Within r2SCAN, Sc4MgZrSi4 (P4/m) is found to have a volume of the conventional unit cell (Z = 1) of 190.2 Å³.

Within r2SCAN+rVV10, Ga2La5Te2 (No. 64) is found to have a volume of the conventional unit cell (Z = 4) of 1124 Å³ and a volume per atom of 31.23 Å³.

INiO6Y (No. 149) was studied in r2SCAN, where its conventional cell volume equals 110.4 Å³, its number of formula units Z equals 1 and its volume per atom equals 12.27 Å³.

F18KNb6Y (No. 146) was studied in r2SCAN, where its unit-cell volume (hexagonal axes, 78 atoms) equals 1212 Å³.

Within PBEsol, ScHf3N4 (Pm-3m) is found to have a conventional cell volume (8 atoms) of 90.21 Å³.

OSc3 (No. 182) was studied in PBEsol, where its conventional cell volume equals 138.0 Å³ and its number of formula units Z equals 2.

Within r2SCAN-L, KO4Rb2Tc (No. 82) is found to have a unit cell volume of 318.3 Å³ and a number of atoms in the cell of 16.

rock-salt PoSr was studied in HSE06, where its unit cell volume equals 320.8 Å³ and its number of atoms in the cell equals 8.

Within SevenNet-0 (machine-learned potential), Cd3Mg3SSe5 (No. 8) is found to have a volume of the conventional unit cell of 666.6 Å³ and a number of formula units Z of 2.

BiLi2O4Tl (No. 121) was studied in MACE-MPA-0 (machine-learned potential), where its unit cell volume (Z = 2) equals 226.2 Å³ and its volume per atom equals 14.14 Å³.

Mg3N4W (No. 12) was studied in PBEsol, where its cell volume V (32 atoms) equals 384.1 Å³.

Within r2SCAN, Ge2MoTi (No. 187) is found to have a unit cell volume (Z = 1) of 63.66 Å³ and a volume per atom of 15.91 Å³.

Within r2SCAN+rVV10, Ac3CuCl3 (Pm-3m) is found to have a unit cell volume (Z = 1) of 229.1 Å³.

Within PET-OMAD-S (machine-learned potential), InN2Sc (No. 166) is found to have a cell volume V (hexagonal axes) of 142.1 Å³ and a number of formula units Z of 3.

Cr3Rh7 (No. 12) was studied in r2SCAN, where its volume of the conventional unit cell (20 atoms) equals 271.8 Å³.

Within r2SCAN+rVV10, Cl3H4NPb (No. 62) is found to have a unit cell volume (Z = 4) of 591.5 Å³ and a volume per atom of 16.43 Å³.

Au2Ge2Sr (No. 129) was studied in r2SCAN, where its unit-cell volume (10 atoms) equals 215.1 Å³ and its volume per atom equals 21.51 Å³.

AuErRuSn (No. 119) was studied in PBEsol, where its volume of the unit cell (Z = 2) equals 149.5 Å³.

Within r2SCAN+D3(BJ), LiGaO2 (I-42d) is found to have a volume of the unit cell (Z = 4) of 169.0 Å³ and a volume per atom of 10.56 Å³.

Zn2Zr3O8 (C2/m) was studied in rigid-ion Morse (force field), where its unit cell volume equals 336.9 Å³, its number of atoms in the cell equals 26 and its volume per atom equals 12.96 Å³.

Within PET-OMAD-S (machine-learned potential), Pb4SSe2Te (No. 156) is found to have a unit cell volume of 288.0 Å³ and a number of formula units Z of 1.

Within PET-MAD-S 1.6+D3(BJ) (machine-learned potential), C3Si2Ti (No. 156) is found to have a unit cell volume of 66.59 Å³ and a number of formula units Z of 1.

Within HSE12, CsGd4Rb3S8 (No. 166) is found to have a unit cell volume (hexagonal axes) of 1371 Å³ and a number of formula units Z of 3.

Within HSE06, AgHfSc (No. 11) is found to have a conventional cell volume (Z = 2) of 126.5 Å³.

Within r2SCAN, YMnS3 (Pnma) is found to have a unit-cell volume of 371.8 Å³ and a number of formula units Z of 4.

Within r2SCAN+rVV10, Cu3GdO3 (No. 13) is found to have a unit cell volume (Z = 2) of 192.8 Å³.

Within LDA, Mo5Sn (No. 10) is found to have a conventional cell volume (6 atoms) of 95.09 Å³.

AgAl4Co2Cu (No. 21) was studied in MACE-MPA-0 (machine-learned potential), where its unit cell volume equals 210.9 Å³ and its number of formula units Z equals 2.

Ba2CuO3 (No. 71) was studied in MACE-MPA-0 (machine-learned potential), where its cell volume equals 210.2 Å³ and its number of atoms in the cell equals 12.

Cs2CuAuBr6 (I4/mmm) was studied in HSE06, where its unit cell volume equals 702.9 Å³ and its number of formula units Z equals 2.

Within r2SCAN, AgLiTi4 (No. 123) is found to have a unit cell volume of 107.7 Å³, a number of formula units Z of 1 and a volume per atom of 17.96 Å³.

Co2VZn (No. 225) was studied in r2SCAN, where its unit cell volume equals 186.4 Å³ and its number of atoms in the cell equals 16.